Simulation summary

SnTi<sub>3</sub>C<sub>2</sub> MAX phase, (0001)-oriented surface
functional: PET-MAD, on structures that it relaxed and DFT didn't
remark: on the Ti side of (0001), next to Ti
barrier to splitting adsorbed H2O by a learned potential, which relaxed the structures: 0.09 eV
transition-state energy for splitting H2O by a learned potential, which relaxed the structures: -0.855 eV
energy of H2O's fragments side by side by a learned potential, which relaxed the structures: -4.50 eV